First-principles data

formula & symmetry & method & remark & result \\
\hline
ScMoO$_4$F & C2/c & HSE & - & net moment 0.00 μB/formula unit \\
Mg$_3$TiPd$_2$ & Fd$\bar{3}$m & r²SCAN & - & total magnetic moment per formula unit 0.00 μB \\
Mn3FeNi12 & P4/mmm & GGA-PBEsol & - & net magnetisation 18.02 μB per formula unit \\
Mg$_3$Be$_2$N$_3$F & P2$_1$/m & HSE & - & total spin moment 0.00 μB/formula unit \\
SrSbO$_2$Cl & Cmmm & r2SCAN+rVV10 & - & net magnetic moment 0.00 μB/formula unit \\
CsTh$_3$S$_4$ & R$\bar{3}$m & r²SCAN & - & total magnetic moment 0.00 μB/formula unit \\
KOH·2H$_2$O & Imma & r2SCAN+rVV10 & - & total magnetic moment 0.00 μB/formula unit \\
CoAg2Cu2 & I4/mmm & GAM & another spin order may be lower & magnetic moment 1.75 μB/formula unit \\